crystal	symmetry	theory	result
BaHgNpBr6	#149	r2SCAN+rVV10	per-atom electron population of the occupied Ba(5p) states 6.0; Ba 5p-band center vs. VBM (occupied states) -12.87 eV; per-atom electron population of the occupied Hg(5d) states 10; Hg 5d-band center vs. VBM (occupied states) -4.42 eV; per-atom electron population of the occupied Np(6d) states 2.2; per-atom electron population of the occupied Np(5f) states 3.9
Y2ZnGa3	#44	r2SCAN	per-atom electron population of the occupied Y(4d) states 2.2; centroid of the occupied Y 4d PDOS (EF = 0) -2.14 eV; per-atom electron population of the occupied Zn(3d) states 9.9; centroid of the occupied Zn 3d PDOS (EF = 0) -7.58 eV; per-atom electron population of the occupied Ga(4s) states 1.1; centroid of the occupied Ga 4s PDOS (EF = 0) -7.01 eV